Q: What does r2SCAN give for Nb7V in No. 139?
A: The nearest-neighbour spacing d(Nb–Nb) is 2.83 angstrom and the nearest-neighbour bond length d(Nb–V) is 2.83 angstrom.

Task: estimate the r2SCAN result for Nb9O21(PO4) in No. 5.
Answer: nearest-neighbour bond length d(P–O) 1.54 angstrom and nearest-neighbour bond length d(Nb–O) 1.78 angstrom

Q: What does r²SCAN+U give for LaNi2O4 in No. 15?
A: The nearest-neighbour bond length d(Ni–O) is 1.81 angstrom and the nearest-neighbour bond length d(La–O) is 2.40 angstrom.

Task: estimate the r2SCAN result for Li4ZnSe3 in No. 9.
Answer: nearest-neighbour bond length d(Zn–Se) 2.39 angstrom and nearest-neighbour bond length d(Li–Se) 2.49 angstrom

Task: estimate the r2SCAN result for La2CoRu in No. 11.
Answer: nearest-neighbour bond length d(Co–Ru) 2.41 angstrom and nearest-neighbour bond length d(La–Co) 3.01 angstrom

Q: What does r2SCAN give for LaSiO3F in No. 190?
A: The nearest-neighbour bond length d(Si–O) is 1.59 angstrom and the nearest-neighbour bond length d(La–F) is 2.43 angstrom.

Task: estimate the r²SCAN+rVV10 result for NaCaTmBr6 in No. 163.
Answer: nearest-neighbour bond length d(Tm–Br) 2.75 angstrom, nearest-neighbour bond length d(Ca–Br) 2.87 angstrom and nearest-neighbour bond length d(Na–Br) 2.97 angstrom

Task: estimate the r²SCAN+rVV10 result for K2NaAs2 in No. 15.
Answer: nearest-neighbour spacing d(As–As) 2.40 angstrom, nearest-neighbour bond length d(Na–As) 3.02 angstrom and nearest-neighbour bond length d(K–As) 3.36 angstrom

Task: estimate the r2SCAN result for ScMgRh2 in P4/mmm.
Answer: nearest-neighbour bond length d(Mg–Rh) 2.72 angstrom and nearest-neighbour bond length d(Sc–Rh) 2.73 angstrom

Task: estimate the r2SCAN result for Li2PbGeSe2S2 in No. 5.
Answer: nearest-neighbour bond length d(Ge–S) 2.22 angstrom, nearest-neighbour bond length d(Ge–Se) 2.35 angstrom, nearest-neighbour bond length d(Li–S) 2.45 angstrom and nearest-neighbour bond length d(Pb–S) 2.92 angstrom

Task: estimate the r2SCAN result for Cr3Fe3SiAs2 in No. 189.
Answer: nearest-neighbour bond length d(Fe–Si) 2.34 angstrom, nearest-neighbour bond length d(Fe–As) 2.40 angstrom and nearest-neighbour bond length d(Cr–Si) 2.47 angstrom

Q: What does r2SCAN give for Ba6Sc2Ti4O17 in No. 194?
A: The nearest-neighbour bond length d(Ti–O) is 1.76 angstrom, the nearest-neighbour bond length d(Sc–O) is 2.09 angstrom and the nearest-neighbour bond length d(Ba–O) is 2.54 angstrom.

Task: estimate the r2SCAN result for NaLiTcF6 in P-31c.
Answer: nearest-neighbour bond length d(Tc–F) 1.94 angstrom, nearest-neighbour bond length d(Li–F) 2.03 angstrom and nearest-neighbour bond length d(Na–F) 2.30 angstrom

Task: estimate the r2SCAN result for K3VO2(SO4)2 in No. 4.
Answer: nearest-neighbour bond length d(S–O) 1.45 angstrom, nearest-neighbour bond length d(V–O) 1.62 angstrom and nearest-neighbour bond length d(K–O) 2.69 angstrom

Q: What does r2SCAN give for BaSrPd4Ge2 in P-6m2?
A: The nearest-neighbour bond length d(Pd–Ge) is 2.58 angstrom, the nearest-neighbour bond length d(Sr–Pd) is 3.12 angstrom and the nearest-neighbour bond length d(Ba–Pd) is 3.30 angstrom.

Task: estimate the r2SCAN result for NdRu2P2 in I4/mmm.
Answer: nearest-neighbour bond length d(Ru–P) 2.32 angstrom and nearest-neighbour bond length d(Nd–P) 3.19 angstrom